Calculated properties

Within r2SCAN+rVV10, CaInGaBi (Pmmm) is found to have an E_hull of 123 meV atom⁻¹, an energy of cohesion of 3.00 eV/atom, an electronic density of states at the Fermi level N(E_F) of 0.39 per eV per atom, a bare electronic specific heat coefficient γ of 3.64 mJ/(mol K²), a mass density of 7.02 g/cm³ and a heat of formation with spin-orbit effects included of -0.388 eV/atom. beta-K2Te2 (P63/mmc) was studied in r2SCAN+rVV10, where its heat capacity at constant volume (50 K) equals 59.2 J/(mol K), its heat capacity at constant volume (100 K) equals 84.8 J/(mol K), its heat capacity at constant volume (200 K) equals 95.6 J/(mol K), its heat capacity at constant volume (298 K) equals 98.0 J/(mol K), its heat capacity at constant volume (600 K) equals 99.2 J/(mol K) and its heat capacity at constant volume (1000 K) equals 99.6 J/(mol K). As3 Ni1 Zr5 (P63/mcm, #193) was studied in DFT (r2SCAN), where its E_hull equals 82 meV atom⁻¹, its energy of cohesion equals 5.64 eV/atom, its electronic density of states at the Fermi level N(E_F) equals 0.67 per eV per atom, its bare electronic specific heat coefficient γ equals 14.22 mJ/(mol K²) and its mass density equals 7.53 g/cm³. Within PBEsol+DMFT, Co1 Cu7 (P-6m2, #187) (same cell size and shape as Cu7Ag) is found to have a Sommerfeld coefficient γ of 44.784 mJ/(mol K²). Within r2SCAN+rVV10, Cr2TaSe6 (C2/m) is found to have an E_hull of 26 meV atom⁻¹, an energy of cohesion of 4.34 eV/atom, an electronic density of states at the Fermi level N(E_F) of 0.33 per eV per atom, a bare electronic specific heat coefficient γ of 6.93 mJ/(mol K²), a mass density of 6.36 g/cm³ and a heat of formation with spin-orbit effects included of -0.777 eV/atom. Within a learned potential, harmonic, on a structure that the potential relaxed and DFT didn't, B4 Lu2 O9 (P-1, #2) is found to have a MLIP ratio of the top to the bottom of the first phonon gap (1 if gapless) of 1.01, a ZPE (MLIP) of 111.1 meV atom⁻¹ and a vibrational contribution to the entropy at T = 298 K (ML potential) of 190 J/(mol K). Within DFT (r2SCAN), Ga2 Ti8 W1 (C2/m, #12) is found to have an E_hull of 54 meV atom⁻¹, an energy of cohesion of 4.85 eV/atom, an electronic density of states at the Fermi level N(E_F) of 0.84 per eV per atom, a bare electronic specific heat coefficient γ of 21.8 mJ/(mol K²), a mass density of 6.46 g/cm³ and a heat of formation with spin-orbit effects included of -0.204 eV/atom. cubic MgO2 was studied in DFT (r2SCAN), where its mean coefficient of linear thermal expansion at T = 300 K equals 8.068 10⁻⁶/K, its Gruneisen gamma at 300 K equals 1.131, its Cp (300 K) equals 53.52 J/(mol K) and its entropy at 298.15 K equals 40.89 J/(mol K). Co2 Ge1 Zn2 (P-3m1, #164) was studied in PBEsol+DMFT, where its Sommerfeld coefficient γ equals 8.090 mJ/(mol K²). Eu1 O8 P2 Tc1 (C2/m, #12) was studied in DFT (r2SCAN), where its E_hull equals 0.0 meV atom⁻¹, its energy of cohesion equals 5.66 eV/atom, its electronic density of states at the Fermi level N(E_F) equals 0.28 per eV per atom, its bare electronic specific heat coefficient γ equals 8.0 mJ/(mol K²) and its mass density equals 4.78 g/cm³. Mo1 S4 Se2 Ti2 (P3m1, #156) was studied in PBEsol+DMFT, where its Sommerfeld coefficient γ equals 3.150 mJ/(mol K²). In2 Pt2 Sc1 (P-3m1, #164) was studied in r2SCAN, harmonic, at constant volume, where its molar heat capacity at constant volume at 298 K (harmonic, r²SCAN) equals 120.0 J/(mol K).